Formula & Symmetry & System & Functional & Result & measured \\
\hline
TaW$_{3}$ & Pm$\bar{3}$m, cubic & - & MACE-MPA-0 (machine-learned potential) & lowest q = 0 optical phonon frequency ν$_{opt}$ (minus sign if imaginary) 35.10 cm-1 & - \\
beryllium & P6$_{3}$/mmc, hexagonal & P = 5 GPa & DFT (r2SCAN) & lowest q = 0 optical phonon frequency ν$_{opt}$ (minus sign if imaginary) 487.5 cm-1; phonon-limited resistivity along the c axis at 300 K 3.487 μΩ cm; electron-phonon coupling strength λ 0.158; mean free path l$_{e}$ of conduction electrons at 300 K 76.18 nm & Be (P63/mmc) at ambient pressure: resistivity = 3.58 μΩ cm (single crystal, along c, at normal temperature), electron–phonon coupling constant = 0.23 (by McMillan's formula, from Tc and Debye temperature, mu* = 0.1) \\
PbGaSiH & P3m1 & - & DFT (PBEsol) & lowest q = 0 optical phonon frequency ν$_{opt}$ (minus sign if imaginary) -31.62 cm-1 & - \\
AlB2-type scandium diboride & - & P = 1.5 GPa & DFT (PBE) & lowest q = 0 optical phonon frequency ν$_{opt}$ (minus sign if imaginary) 419.9 cm-1 & - \\
CsCl-type ruthenium monosilicide & - & +1.5% axial strain in the [110] direction & DFT (PBE) & lowest q = 0 optical phonon frequency ν$_{opt}$ (minus sign if imaginary) 186.3 cm-1 & - \\
TiMoAlC & P6$_{3}$mc, hexagonal & - & MACE-MPA-0 (machine-learned potential) & lowest q = 0 optical phonon frequency ν$_{opt}$ (minus sign if imaginary) 80.73 cm-1 & - \\
Ti$_{2}$CAs & R$\bar{3}$m, rhombohedral & - & MACE-MPA-0 (machine-learned potential) & lowest q = 0 optical phonon frequency ν$_{opt}$ (minus sign if imaginary) 171.2 cm-1 & - \\
YGaN2 & P3m1 & - & SevenNet-l3i5 (machine-learned potential) & lowest q = 0 optical phonon frequency ν$_{opt}$ (minus sign if imaginary) 113.1 cm-1 & - \\
PtCuAl$_{2}$ & P4/mmm, tetragonal & - & DFT (PBEsol) & lowest q = 0 optical phonon frequency ν$_{opt}$ (minus sign if imaginary) 95.38 cm-1 & - \\
rhombohedral sodium azide & - & - & PET-OMAD-S (machine-learned potential) & lowest q = 0 optical phonon frequency ν$_{opt}$ (minus sign if imaginary) 119.7 cm-1 & - \\
WMoC & I$\bar{4}$m2, tetragonal & - & DFT (PBEsol) & lowest q = 0 optical phonon frequency ν$_{opt}$ (minus sign if imaginary) 132.5 cm-1; ρ$_{ab}$ (phonon-limited, 300 K) 20.16 μΩ cm; phonon-limited resistivity along the c axis at 300 K 25.18 μΩ cm; electron-phonon coupling strength λ 0.458; mean free path l$_{e}$ of conduction electrons at 300 K 5.877 nm & - \\
lithium niobite (LiNbO$_{2}$) & - & biaxial ε$_{∥}$ = +1.5%, (0001) plane & DFT (PBEsol) & lowest q = 0 optical phonon frequency ν$_{opt}$ (minus sign if imaginary) 67.55 cm-1; mean phonon thermal conductivity κ$_{ph}$ at a temperature of 300 K 15.48 W/m·K; κ$_{ph}$(300 K) perpendicular to the c axis 21.14 W/m·K; phonon thermal conductivity along the c-axis at 300 K 4.160 W/m·K; Tr(κ$_{L}$)/3 at 300 K with zero isotopic mass variance 15.71 W/m·K & - \\